DFT results

Bismuth on the zirconium site in Zr16.67Si16.67O66.67 glass (at.%) (mean over sites) was studied in hybrid DFT (HSE06) (remark: this method failed its lab check; a learned potential made the glass), where its effective Hubbard U in charge state 0 equals -0.24 eV and its effective Hubbard U in charge state -1 equals 3.72 eV.